DFT results

r²SCAN+U with independent particles and r²SCAN+U's gap, where absorption reaches 1 per μm run on Mn₂PtO₆ [P-31m], gap: own, wavelength: 589, thickness: 500 finished: threshold energy hν for an absorption coefficient of 1 per micron = 1.27 eV